Computed values

| Crystal | Space group | Functional | Electric field gradient (EFG) V_zz at magnesium nuclei [×10²¹ V/m²] | Quadrupole asymmetry parameter for magnesium | Magnitude of the Mg quadrupole coupling constant [MHz] | Mg NQR frequency ν_NQR (highest line) [MHz] | Electric field gradient (EFG) V_zz at rhodium nuclei [×10²¹ V/m²] | Quadrupole asymmetry parameter for rhodium |
|---|---|---|---|---|---|---|---|---|
| MgRhF₆ | R3̄, no. 148 | r²SCAN | -0.174 | 0.00 | 0.837 | 0.251 | 23.7 | 0.00 |